AlCuNa2As2 (Ibam, #72) was studied in r2SCAN, where its mean Na Bader volume equals 9.8 Å³, its mean Cu Bader volume equals 15.3 Å³, its mean Al Bader volume equals 6.8 Å³ and its mean As Bader volume equals 37.8 Å³.
Au4Ca3Sr (P4/mmm, #123) was studied in r2SCAN, where its mean Sr Bader volume equals 18.6 Å³, its mean Ca Bader volume equals 14.0 Å³ and its mean Au Bader volume equals 33.9 Å³.
GaAu4La (Cmcm, #63) was studied in r2SCAN, where its mean La Bader volume equals 20.6 Å³, its mean Au Bader volume equals 22.2 Å³ and its mean Ga Bader volume equals 13.6 Å³.
C6H6BrFeNO3S2 (P21/c, #14) was studied in r²SCAN+rVV10, where its mean N Bader volume equals 10.7 Å³, its mean H Bader volume equals 6.5 Å³, its mean Fe Bader volume equals 8.5 Å³, its mean C Bader volume equals 9.3 Å³, its mean O Bader volume equals 19.5 Å³ and its mean S Bader volume equals 26.9 Å³.
Within r2SCAN, Ca3C3Cl2 (Cmcm, #63) is found to have a mean Ca Bader volume of 13.3 Å³, a mean C Bader volume of 16.9 Å³ and a mean Cl Bader volume of 28.7 Å³.
PtNi (I4/mmm, #139) was studied in r2SCAN, where its mean Ni Bader volume equals 10.2 Å³ and its mean Pt Bader volume equals 16.0 Å³.
Within r2SCAN, VGdOSe2 (C2/m, #12) is found to have a mean Gd Bader volume of 15.7 Å³, a mean V Bader volume of 10.1 Å³, a mean O Bader volume of 12.4 Å³ and a mean Se Bader volume of 26.4 Å³.
Within r2SCAN, SnGe7 (P-43m, #215) is found to have a mean Sn Bader volume of 27.6 Å³ and a mean Ge Bader volume of 23.9 Å³.
Y10RhCd3 (P63/mmc) was studied in r2SCAN, where its mean Rh Bader volume equals 37.5 Å³ and its mean Cd Bader volume equals 39.0 Å³.
RhMnBi2O8 (Cmmm, #65) was studied in r2SCAN, where its mean Bi Bader volume equals 13.5 Å³, its mean Mn Bader volume equals 7.3 Å³, its mean Rh Bader volume equals 12.3 Å³ and its mean O Bader volume equals 12.4 Å³.
Within r2SCAN, Sn2Au2Y (P21/m, #11) is found to have a mean Y Bader volume of 16.5 Å³, a mean Au Bader volume of 26.5 Å³ and a mean Sn Bader volume of 25.9 Å³.
RhRuTaSc (F-43m, #216) was studied in r2SCAN, where its mean Sc Bader volume equals 9.4 Å³, its mean Ta Bader volume equals 14.7 Å³, its mean Ru Bader volume equals 20.2 Å³ and its mean Rh Bader volume equals 19.7 Å³.
Within r2SCAN, Ce3(BO3)S3 (P-1) is found to have a mean Ce Bader volume of 19.1 Å³, a mean B Bader volume of 1.6 Å³, a mean O Bader volume of 14.4 Å³ and a mean S Bader volume of 27.9 Å³.
HfNp3K3S8 (R-3m, #166) was studied in r²SCAN+rVV10, where its mean K Bader volume equals 21.3 Å³, its mean Np Bader volume equals 21.2 Å³, its mean Hf Bader volume equals 12.7 Å³ and its mean S Bader volume equals 32.7 Å³.
Cu2PtSr (R3m, #160) was studied in r2SCAN, where its mean Sr Bader volume equals 20.6 Å³, its mean Pt Bader volume equals 27.2 Å³ and its mean Cu Bader volume equals 17.6 Å³.
Mn3F8 (Cc, #9) was studied in r²SCAN+U+rVV10, where its mean Mn Bader volume equals 9.0 Å³ and its mean F Bader volume equals 14.4 Å³.
Within r2SCAN, Sc2InSe4 (Cmcm) is found to have a mean Sc Bader volume of 10.8 Å³, a mean In Bader volume of 20.9 Å³ and a mean Se Bader volume of 31.0 Å³.
CoEuOSe (P63mc, #186) was studied in r2SCAN, where its mean Eu Bader volume equals 18.4 Å³, its mean Co Bader volume equals 13.5 Å³, its mean O Bader volume equals 15.0 Å³ and its mean Se Bader volume equals 27.9 Å³.
Sn3NbTi12 (Pmmm, #47) was studied in r2SCAN, where its mean Ti Bader volume equals 14.5 Å³, its mean Nb Bader volume equals 27.2 Å³ and its mean Sn Bader volume equals 28.8 Å³.
Cs5Br2Cl3 (C2/m, #12) was studied in r²SCAN+rVV10, where its mean Cs Bader volume equals 40.1 Å³, its mean Br Bader volume equals 48.6 Å³ and its mean Cl Bader volume equals 39.2 Å³.
PtPdRhNi (I-4m2, #119) was studied in r2SCAN, where its mean Ni Bader volume equals 10.5 Å³, its mean Rh Bader volume equals 14.2 Å³, its mean Pd Bader volume equals 14.1 Å³ and its mean Pt Bader volume equals 16.6 Å³.
Within r2SCAN, SnPdTe (Pbca, #61) is found to have a mean Pd Bader volume of 20.2 Å³, a mean Sn Bader volume of 22.4 Å³ and a mean Te Bader volume of 29.3 Å³.
VAg3Se4 (Pmn21, #31) was studied in r²SCAN+rVV10, where its mean Ag Bader volume equals 22.5 Å³, its mean V Bader volume equals 11.2 Å³ and its mean Se Bader volume equals 29.8 Å³.
Within r²SCAN+U, TiCoBi2O6 (P21/c, #14) is found to have a mean Bi Bader volume of 16.4 Å³, a mean Co Bader volume of 9.0 Å³, a mean Ti Bader volume of 6.8 Å³ and a mean O Bader volume of 12.2 Å³.